{"formula": "Co2BaGeO6", "sg": "P-1", "xc": "r2SCAN+U", "energy of formation [eV/atom]": -1.86}